Computed values

Formula	Symmetry	Theory	Result
GaSnSe	R3̄m	r2SCAN+rVV10	exfoliation energy 15.4 meV/Å²; exfoliation energy 37 meV/atom; exfoliation energy from a better stacking 16.3 meV/Å²; layer states at Fermi level 0.11 per eV per atom; layer band overlap 0.27 eV
TiTaTe₄	P2/m	r2SCAN+D4	exfoliation energy 17.9 meV/Å²; exfoliation energy without the dispersion term 6 meV/Å²
Rb2N3	Fdd2	r2SCAN+rVV10	exfoliation energy 18.8 meV/Å²; exfoliation energy 89 meV/atom; layer states at Fermi level 0.35 per eV per atom; layer work function 2.57 eV; layer thickness between outermost nuclei 3.90 Å
CeGdO2Br2	P4mm	r2SCAN+rVV10	exfoliation energy 20.5 meV/Å²; exfoliation energy 54 meV/atom; layer thickness between outermost nuclei 5.65 Å; layer spacing in the crystal 7.71 Å; shortest contact between layers 3.62 Å
Co2O3	I-4m2	r2SCAN+U+rVV10	exfoliation energy 32.0 meV/Å²
CH₆CaN₂O₁₀Re₂	P1̄	r2SCAN+rVV10	exfoliation energy 24.7 meV/Å²; exfoliation energy 35 meV/atom; exfoliation energy without relaxing the layer 36.0 meV/Å²
Mn₂TaS₆	C2/m	r2SCAN+rVV10	exfoliation energy 19.1 meV/Å²; exfoliation energy 63 meV/atom; exfoliation energy from a better stacking 20.5 meV/Å²; layer states at Fermi level 0.18 per eV per atom; layer work function 5.56 eV